Compound & Space group & Functional & Result \\
\hline
LiPtAl2 & Fm-3m & r²SCAN+rVV10 & conventional cell volume (16 atoms) 219.8 Å³; volume per atom 13.74 Å³ \\
tetragonal Sc$_2$Co$_5$GaB$_2$ & P4/mbm & DFT (PBEsol) & conventional cell volume 217.6 Å³; number of atoms in the cell 20 \\
orthorhombic ZnBeS$_2$ & Pmm2 & HSE06 hybrid DFT & conventional cell volume (16 atoms) 271.4 Å³ \\
tetragonal MgScTi$_4$Ni$_6$ & I4/mmm & MACE-MPA-0 (machine-learned potential) & conventional cell volume 342.6 Å³; number of formula units Z 2; volume per atom 14.28 Å³ \\
cubic TaReO$_6$ & Fm-3m & r2SCAN meta-GGA & conventional cell volume 445.4 Å³; number of formula units Z 4 \\
triclinic C$_6$H$_5$Cl$_3$KNO$_5$Ru & P-1 & r²SCAN+rVV10 & conventional cell volume 612.5 Å³; number of atoms in the cell 44 \\
rhombohedral MgCN$_2$ & R-3m & HSE06+D3 & conventional cell volume (hexagonal axes) 127.2 Å³; number of atoms in the cell 12 \\
Ag8Al & I4/mmm & EAM (force field) & conventional cell volume (Z = 2) 305.8 Å³ \\